crystal	symmetry	theory	result
C₅Cr₆	C2/m	WC	unit cell volume 198.9 Å³; number of atoms in the cell 22
Cr₂Nb₄O₁₃Rb₂	C2/m	PBE+U	unit cell volume 643.4 Å³; number of formula units Z 2; volume per atom 15.32 Å³
GeSc₂Y	P2₁/m	r²SCAN	unit cell volume (8 atoms) 195.2 Å³
ordered W₀.₅Mo₀.₅O₃	P4mm	r²SCAN	unit cell volume 112.5 Å³; number of atoms in the cell 8
TaNi3	Fmmm	HSE	unit cell volume (16 atoms) 191.1 Å³
ordered Mg₀.₃₇₅Cd₀.₅Hg₀.₁₂₅Se	Pm	MACE-MPA-0 (machine-learned potential)	unit cell volume (16 atoms) 467.1 Å³
KCrCl2	C2/m	r²SCAN+rVV10	unit cell volume (Z = 2) 209.0 Å³
D022 niobium trialuminide	-	GGA-PBEsol	unit cell volume (Z = 2) 125.3 Å³; volume per atom 15.66 Å³